DFT results

Calculations on Co2FeGe (space group P4/mmm) with r²SCAN + SOC yield a magnetic anisotropy constant of -0.71 MJ/m³, a magnetic anisotropy energy of -0.069 meV per magnetic atom and a spin magnetisation of 1.47 T. In the lab, Co2FeGe (Heusler, Fm-3m) shows a saturation moment per atom of 1.48 μB.